Computed values

CsLuO₆Sn₂ (Cmcm, #63), gap: HSE06, wavelength: 589, thickness: 500 | r2SCAN with spin-orbit coupling, by independent particles and with the shift to HSE06's gap | spread in the absorption edge across light polarizations with SOC 0.01 eV | α_SOC(589 nm) 0.00 per μm | electronic part of the relative permittivity at the IPA level with spin-orbit effects 2.93 | Abbe number with SOC 37.8
Cl₃Ge₂I (Cm, #8), gap: HSE06, wavelength: 589, thickness: 500 | r2SCAN with spin-orbit coupling, by independent particles and with the shift to HSE06's gap | spread in the absorption edge across light polarizations with SOC 1.60 eV | maximum theoretical photovoltaic efficiency of a 500 nm thick absorber layer including spin-orbit coupling 27.1 % | electronic part of the relative permittivity at the IPA level with spin-orbit effects 4.60